DFT results

According to r²SCAN, rhombohedral HfBe₂N₂ in R3̄m, #166 has a unit-cell volume (hexagonal axes, Z = 3) of 156.2 Å³.
According to PBEsol, orthorhombic PbCo₂La₂Ge₃Si₂ in Iba2, #45 has a unit-cell volume (Z = 4) of 749.6 Å³ and a volume per atom of 18.74 Å³.